First-principles data

orthorhombic Al1 Nb3 Sb3 Si2 (space group Pmmn); r2SCAN+rVV10; volume of the unit cell (18 atoms) 333.4 Å³
trigonal O2 Se1 Sm2 (space group P-3m1); r2SCAN; cell volume (Z = 1) 93.45 Å³
CrAlF6 (space group R-3); WC; unit-cell volume (hexagonal axes, 24 atoms) 275.3 Å³; volume per atom 11.47 Å³
orthorhombic Cu2 S1 Se2 Si1 (space group Cmc2<sub>1</sub>); r2SCANh; volume of the unit cell 467.8 Å³; number of atoms in the cell 24
triclinic Al1 Be1 Ga1 Se1 Te3 (space group P1); PBEsol; conventional cell volume 185.2 Å³; number of formula units Z 1; volume per atom 26.45 Å³
orthorhombic Hf2 K1 O6 Sc1 (space group Pmm2); PBE; volume of the unit cell 140.4 Å³; number of formula units Z 1; volume per atom 14.04 Å³
monoclinic Nb1 O6 Ti1 V1 (space group Pc); r2SCAN; cell volume V (Z = 2) 195.3 Å³
monoclinic HfO<sub>2</sub>; PBEsol; cell volume V (12 atoms) 137.5 Å³